DFT results

compound, space group, functional, result
monoclinic Ca5MgS6, #12, HSE, calculated smallest direct gap 4.20 eV; calculated band gap with SOC 3.51 eV
rhombohedral Rb3Tl3HgCl8, #166, r²SCAN+rVV10, electric field gradient Vzz at Rb 3.23 ×10²¹ V/m²; asymmetry parameter of the electric field gradient at Rb 0.60; Rb quadrupolar coupling constant CQ (absolute value) 10.4 MHz; highest NQR transition frequency for Rb 5.52 MHz; electric field gradient Vzz at Tl 5.93 ×10²¹ V/m²; asymmetry parameter of the electric field gradient at Tl 0.60